First-principles data

At the MACE-MPA-0 (machine-learned potential) level, Rh₅Cu (space group P4/mmm, no. 123) (at 4 GPa) shows a frequency of the lowest Γ-point optical mode (negative values denote imaginary frequencies) of 91.41 cm⁻¹.

At the HSE06 level, the (1 1 0) surface plane of RuNi₂Cu₂Al₅ (space group P4/mmm, no. 123) (6.3 Å film) shows a calculated bandgap of 0.00 eV.

At the HSE06 with spin–orbit coupling level, trigonal GST-124 shows an undoped electrical conductivity over relaxation time along the a axis at 300 K of 0.018 ×10¹⁸ per Ω m s, an undoped electrical conductivity over relaxation time along the a axis at 600 K of 0.44 ×10¹⁸ per Ω m s, an undoped electrical conductivity over relaxation time along the a axis at 900 K of 1.9 ×10¹⁸ per Ω m s, an intrinsic c-axis conductivity normalised by the relaxation time τ at 300 K of 0.0016 ×10¹⁸ per Ω m s, an intrinsic c-axis conductivity normalised by the relaxation time τ at 600 K of 0.070 ×10¹⁸ per Ω m s and an intrinsic c-axis conductivity normalised by the relaxation time τ at 900 K of 0.51 ×10¹⁸ per Ω m s.

According to HSE06 with spin–orbit coupling, conduction-band electrons in zinc zirconate (space group R3̄c, no. 167) has a Seebeck coefficient at 300 K and a carrier concentration of 1e+18 cm⁻³ of -400 μV/K, a Seebeck coefficient at 300 K and a carrier concentration of 1e+19 cm⁻³ of -210 μV/K and a Seebeck coefficient at 300 K and a carrier concentration of 1e+20 cm⁻³ of -68 μV/K.

At the r2SCAN+U level, Co₅RhO₈ (space group R3̄m, no. 166) (at 600 K) shows a κ_lat of 24 W/m·K, a monoisotopic lattice thermal conductivity of 24 W/m·K, a lattice thermal conductivity of a polycrystal with 100 nm grains of 13 W/m·K, a lattice component of thermal diffusivity of 6.3 mm²/s, an isochoric volumetric heat capacity of 3.82 MJ/(m³ K) and a mode-heat-capacity-weighted average anharmonic linewidth as a percentage of frequency of 0.88.

At the r²SCAN level, Ni₈As₂P (space group Immm, no. 71) shows a V/N of 11.4 Å3/atom.

According to PET-OMat-S (machine-learned potential), Ti2RhSi2 (space group P4/mbm) has a polycrystalline shear modulus in the Voigt-Reuss-Hill approximation of 103.8 GPa, a VRH-averaged elastic modulus E of 258.2 GPa, a c11 of 325.2 GPa, a c12 of 124.5 GPa, a c13 of 102.8 GPa and a c33 of 227.8 GPa.

At the r²SCAN level, cadmium metaphosphate (space group C2/c, no. 15) shows a phonon contribution to the Helmholtz free energy (T = 50 K) of 93 meV/atom, a phonon contribution to the Helmholtz free energy (T = 100 K) of 91 meV/atom, a phonon contribution to the Helmholtz free energy (T = 200 K) of 82 meV/atom, a phonon contribution to the Helmholtz free energy (T = 298 K) of 66 meV/atom, a phonon contribution to the Helmholtz free energy (T = 600 K) of -13 meV/atom and a phonon contribution to the Helmholtz free energy (T = 1000 K) of -169 meV/atom.

At the r2SCAN with spin–orbit coupling level, p-type carriers in Cd₃BeTe₄ (space group I4̄2m, no. 121) shows a (PF/τ)_max (300 K) of 5.9 ×10¹⁰ W/(m K² s), a (PF/τ)_max (600 K) of 17 ×10¹⁰ W/(m K² s) and a (PF/τ)_max (900 K) of 31 ×10¹⁰ W/(m K² s).

According to r2SCAN+rVV10 shifted to the HSE06 gap, PtVS₄ (space group P1, no. 1) has a calculated energy difference ΔE (absorption onset minus band gap) of 0.03 eV, an energy at which direct absorption first reaches 10 per micrometre of 1.82 eV, an α_dir(589 nm) of 22 per μm and an ideal PCE at 0.5 μm absorber thickness (direct transitions only) of 32.0 %.

At the r²SCAN level, MnPtB (space group Cmcm, no. 63) shows a largest site-resolved magnetic moment of 3.40 μ_B, a saturation magnetization of 0.00 T, an absolute value of the spin polarization at E_F of 0.00 % and an energy by which FM order is favored over the best competing order of -32 meV per magnetic atom.

At the PET-OMat-S (machine-learned potential) level, Au₂GaBS₄ (space group I4̄, no. 82) shows an E_f of -0.23 eV per atom.

At the r²SCAN level, the (1̄ 1 2) surface plane of AgBiFe₂O₆(O₂) (space group P1, no. 1) (top layer Ag, then O, from the bulk band edges) shows an E_vac − E_CBM of 5.37 eV.

According to r2SCAN+rVV10 shifted to the HSE06 gap, TbErCl₆ (space group C2, no. 5) (remark: 4f levels left out) has an energy at which direct absorption first reaches 1 per micrometre of 6.33 eV, a calculated energy difference ΔE (absorption onset minus band gap) of 0.35 eV, an energy at which direct absorption first reaches 10 per micrometre of 6.53 eV, an α_dir(589 nm) of 0.00 per μm and an ideal PCE at 0.5 μm absorber thickness (direct transitions only) of 0.0 %.

At the HSE06 level, Li3P7 (space group P212121) shows an electronic part of the relative permittivity (ε_el) of 5.95, a refractive index n of 2.44, a birefringence magnitude of 0.018, a sub-bandgap reflectance of 0.175 and an electronic contribution to the polarizability of 29.3 Å³ per formula unit.

At the r²SCAN level, Fe₂Ni₆Ga (space group C2/m, no. 12) shows a d ln M/d ln V of 0.65 and a bulk modulus B of 195 GPa.